Calculated properties

crystal, symmetry, method, states at the Fermi level [per eV per atom]
Mn1 N5 Ti4, I4/m, r2SCAN, 0.37
Sn5 Yb3, Cmcm, r2SCAN, 0.54
In8 Ru1 Y2, P4/mmm, r2SCAN, 0.34
Au1 Mn1 Te2, P21/m, r2SCAN+rVV10, 0.31
BaAlGe3, Fmm2, r2SCAN, 0.31
VMnFe4Si2, R-3m, r2SCAN, 0.33
Cu1 La1 Pt2, R-3m, r2SCAN, 0.42
Al1 Pd1 Sc1, P-62m, r2SCAN, 0.69
In1 Pt6 Zn1, P4/mmm, r2SCAN, 0.80
As4 La2 Nb1 Rh3, P-4m2, r2SCAN, 0.31
Ca4 Ga3 Ir1, Pmm2, r2SCAN, 0.55
Rb6NbP4, P63mc, r2SCAN+rVV10, 1.00
Al1 Au4 Sc1 Zn2, R-3m, r2SCAN, 0.34
Ca1 Mn4 Sn6, I-42m, r2SCAN, 0.46
CaCoGa5, P4/mmm, r2SCAN, 0.36
C1 Ta2, Pnma, r2SCAN, 0.18
In5 La1 Pt1, P4/mmm, r2SCAN, 0.40
Nb6 Pt1 Rh1, Pm-3, r2SCAN, 0.87
YSc2Mg3, P4/mmm, r2SCAN, 1.01
Cu2 Gd1 Zn3, P6/mmm, r2SCAN, 0.46
Ba4Au3Si20, Pm-3n, r2SCAN, 0.36
Al1 Cu1 Sc2, Fm-3m, r2SCAN, 0.62
Ag2 Cl5 Zn1, C2/c, r2SCAN+rVV10, 0.53
P1 Pd1 Ti1, Pnma, r2SCAN, 0.46